Simulation summary

Compound  Symmetry  System  Theory  Remark  Result
Fm-3m CaS(100) on I-42d SiO2(110)  -  -  r2SCAN+rVV10 with HSE06 band edges  -  valence band lineup (CaS measured from SiO2) 3.19 eV; conduction band lineup (CaS measured from SiO2) -1.24 eV
RuPSe  P2_1/c, monoclinic  external pressure of 3 GPa  r2SCAN  -  lowest zone-center optical phonon frequency (negative if imaginary) 138.9 cm-1
K2GeH6  Fm-3m, cubic  -  HSE06  without LO-TO splitting  highest phonon wavenumber at q = 0 (without LO–TO splitting) 1715 cm-1
MgO  -  complex formed by a vacant O site and a Li atom occupying a Mg lattice site  PBE0  -  complex binding energy (positive means attraction) for (Li_Mg–Va_O)⁺ from Li_Mg⁻ + Va_O²⁺ 1.40 eV; complex binding energy (positive means attraction) for (Li_Mg–Va_O)⁰ from Li_Mg⁻ + Va_O⁺ 0.72 eV; complex binding energy (positive means attraction) for (Li_Mg–Va_O)⁻ from Li_Mg⁻ + Va_O⁰ 0.04 eV
Ti6FeSi2  P-62m  -  r2SCAN  -  magnetic moment 0.00 μ_B/atom
Ca2PbO4  Pbam, orthorhombic  -  r2SCAN  -  hull distance 0.0 meV/atom; E_coh 4.98 eV/atom; mass density 6.04 g/cc; E_form (SOC) -2.329 eV/atom
Ba3ZnSb2O9  P-3m1, trigonal  -  r2SCAN  -  hull distance 0.0 meV/atom; E_coh 4.87 eV/atom; mass density 6.99 g/cc; E_form (SOC) -2.313 eV/atom
InGa3N3Sb  Cm, monoclinic  +1.2% (001) biaxial strain  PBEsol  -  direction-averaged in-plane stress σ_ip (positive for tension) 0.996 GPa
CeYBr6  C2/m, monoclinic  -  r2SCAN+rVV10 shifted to the HSE06 gap  -  refractive index at 589 nm for light polarized along b 1.73; n at 589 nm along the indicatrix axis 34° from the crystallographic c axis 1.77; real part of the refractive index at 589 nm with the electric field 51° off the a axis 1.78
CdZnS2  Pna21  interstitial S, in the growth that favours it most  r2SCAN with HSE06 band edges  -  defect formation energy ΔH_D,q (q = +3, E_F = E_V) 1.34 eV; defect formation energy ΔH_D,q (q = +2, E_F = E_V) 0.83 eV; defect formation energy ΔH_D,q (q = +1, E_F = E_V) 1.10 eV; defect formation energy ΔH_D,q (q = 0, E_F = E_V) 1.78 eV; defect formation energy ΔH_D,q (q = -2, E_F = E_V) 7.05 eV
Li8Ag32AuF39  P4  (001) surface  r2SCAN  -  specific surface energy 0.33 J m⁻²
Ce3CI5  P-1, triclinic  (010)-oriented surface, terminated by I over I and CeI  r2SCAN  -  outward displacement of the outermost I atoms relative to the slab centre 0.01 Å
hexagonal TaB2  -  +3.6% [11-20] uniaxial strain, lateral dimensions fixed  PET-MAD-S 1.6 (machine-learned potential)  without LO-TO splitting  highest phonon wavenumber at q = 0 (without LO–TO splitting) 824 cm-1
Li4Ca2MgSi2N6  C2/m  -  r2SCAN  -  electric field gradient (EFG) V_zz at lithium nuclei 0.129 ×10²¹ V/m²; asymmetry parameter η of the Li EFG tensor 0.53; Li quadrupolar coupling constant C_Q (absolute value) 0.125 MHz; highest nuclear quadrupole resonance frequency of lithium 0.065 MHz; electric field gradient (EFG) V_zz at calcium nuclei -1.55 ×10²¹ V/m²; asymmetry parameter η of the Ca EFG tensor 0.45
MgBeTe2  Pmn2_1, orthorhombic  -  r2SCAN+rVV10  -  electric field gradient (EFG) V_zz at magnesium nuclei -0.27 ×10²¹ V/m²; asymmetry parameter η of the Mg EFG tensor 0.24; Mg quadrupolar coupling constant C_Q (absolute value) 1.29 MHz; highest nuclear quadrupole resonance frequency of magnesium 0.383 MHz; electric field gradient (EFG) V_zz at beryllium nuclei -0.063 ×10²¹ V/m²; asymmetry parameter η of the Be EFG tensor 0.00
Ti2Co2PdAl5  P4/mbm, tetragonal  -  r2SCAN  metallic, and in good metals electrons carry most of the heat  bulk/shear modulus ratio 2.53; longitudinal sound velocity 6.55 km s⁻¹; sound velocity v_T (shear mode) 3.33 km s⁻¹; mean acoustic wave velocity 3.73 km s⁻¹; Debye temperature 459 K; κ_ph,min 1.3 W/(m K)